According to r2SCAN meta-GGA, SrMnCoAs$_2$ (No. 119) has a Mn quadrupolar coupling magnitude of 18.7 MHz, a highest nuclear quadrupole resonance frequency of manganese of 5.59 MHz, an electric field gradient V$_{zz}$ at Co of -1.20 ×10²¹ V/m², an EFG asymmetry parameter η at the Co site of 0.24, a Co quadrupolar coupling magnitude of 12.1 MHz and a highest nuclear quadrupole resonance frequency of cobalt of 2.59 MHz.

According to r2SCAN meta-GGA, gallogermanate iodide sodalite (Na$_4$Ga$_3$Ge$_3$O$_{12}$I) has a conduction-band effective mass of 0.43 m_0.